First-principles data

Compound, Space group, Method, Static dielectric constant
YSeF, P63mc, PBEsol+D3(BJ), 12